Simulation summary

At the r2SCAN+rVV10 level, Ba4Cr2US9 [P321] shows a density-of-states mass of conduction electrons of 9.1 mₑ, an effective conduction band density of states (300 K) of 6.9e+20 cm⁻³, an energy separation to the next conduction band of the same spin of 0.20 eV, a hole DOS mass m_dh of 7.9 mₑ, an effective density of states in the valence band at 300 K of 5.6e+20 cm⁻³ and an energy separation to the next valence band of the same spin of 0.00 eV. According to r2SCAN+rVV10, C36H28CuN2O2 [P-1] has a density-of-states mass of conduction electrons of 11 mₑ, an effective conduction band density of states (300 K) of 8.8e+20 cm⁻³, an energy separation to the next conduction band of the same spin of 0.44 eV, an opposite-spin CB edge relative to the overall CB minimum of 0.43 eV, a hole eff. mass of 12 mₑ and a hole DOS mass m_dh of 4.6 mₑ. According to r2SCAN, Li6VO5Cl [F-43m] has a density-of-states mass of conduction electrons of 15 mₑ, an effective conduction band density of states (300 K) of 1.4e+21 cm⁻³, an energy of the next conduction band above the lowest one of 0.07 eV, a hole eff. mass of 44 mₑ and an energy separation ΔE to the next valence band of 0.00 eV. According to r2SCAN, PdHfF6 [R-3] has a density-of-states mass of conduction electrons of 29 mₑ, an effective conduction band density of states (300 K) of 3.8e+21 cm⁻³, an energy separation to the next conduction band of the same spin of 0.00 eV, a hole eff. mass of 15 mₑ, a hole DOS mass m_dh of 15 mₑ and an effective density of states in the valence band at 300 K of 1.4e+21 cm⁻³. According to r2SCAN+rVV10, Rb2NaGaI4 [P2/m] has a density-of-states mass of conduction electrons of 0.75 mₑ, an effective conduction band density of states (300 K) of 1.6e+19 cm⁻³, an energy of the next conduction band above the lowest one of 0.60 eV, a hole eff. mass of 2.6 mₑ, a hole DOS mass m_dh of 7.9 mₑ and an effective density of states in the valence band at 300 K of 5.6e+20 cm⁻³. According to r2SCAN+U, Sr3CrSbO7 [I4mm] has a density-of-states mass of conduction electrons of 0.60 mₑ, an effective conduction band density of states (300 K) of 1.2e+19 cm⁻³, an energy separation to the next conduction band of the same spin of 2.04 eV, a hole eff. mass of 3.3 mₑ, a hole DOS mass m_dh of 4.4 mₑ and an effective density of states in the valence band at 300 K of 2.3e+20 cm⁻³. At the r2SCAN+rVV10 level, HgNp2Cl6 [C2/m] shows a density-of-states mass of conduction electrons of 22 mₑ, an effective conduction band density of states (300 K) of 2.6e+21 cm⁻³, an energy separation to the next conduction band of the same spin of 0.07 eV, a hole DOS mass m_dh of 28 mₑ, an effective density of states in the valence band at 300 K of 3.7e+21 cm⁻³ and an energy separation to the next valence band of the same spin of 0.00 eV. According to r2SCAN, LiYOTe [P4/nmm] has a density-of-states mass of conduction electrons of 1.9 mₑ, an effective conduction band density of states (300 K) of 6.5e+19 cm⁻³, an energy of the next conduction band above the lowest one of 0.00 eV, a hole eff. mass of 0.52 mₑ, a hole DOS mass m_dh of 2.6 mₑ and an effective density of states in the valence band at 300 K of 1e+20 cm⁻³. At the r2SCAN+rVV10 level, C16H12ClFO3S [P-1] shows a density-of-states mass of conduction electrons of 9.6 mₑ, an effective conduction band density of states (300 K) of 7.5e+20 cm⁻³, an energy of the next conduction band above the lowest one of 0.00 eV, a hole eff. mass of 9.4 mₑ, a hole DOS mass m_dh of 8.7 mₑ and an effective density of states in the valence band at 300 K of 6.4e+20 cm⁻³. At the r2SCAN+rVV10 level, AlAsS4 [I222] shows a density-of-states mass of conduction electrons of 1.0 mₑ, an effective conduction band density of states (300 K) of 2.6e+19 cm⁻³, an energy of the next conduction band above the lowest one of 1.97 eV, a hole eff. mass of 2.0 mₑ, a hole DOS mass m_dh of 3.1 mₑ and an effective density of states in the valence band at 300 K of 1.4e+20 cm⁻³. According to r2SCAN+rVV10, (N2H5)(H2PO4) [P212121] has a density-of-states mass of conduction electrons of 0.77 mₑ, an effective conduction band density of states (300 K) of 1.7e+19 cm⁻³, an energy of the next conduction band above the lowest one of 1.08 eV, a hole eff. mass of 13 mₑ, a hole DOS mass m_dh of 15 mₑ and an effective density of states in the valence band at 300 K of 1.4e+21 cm⁻³. At the r2SCAN+rVV10 level, CeAcN2I [P21/m] shows a density-of-states mass of conduction electrons of 12 mₑ, an effective conduction band density of states (300 K) of 1.1e+21 cm⁻³, an energy of the next conduction band above the lowest one of 0.00 eV, a hole eff. mass of 2.0 mₑ, a hole DOS mass m_dh of 5.2 mₑ and an effective density of states in the valence band at 300 K of 3e+20 cm⁻³.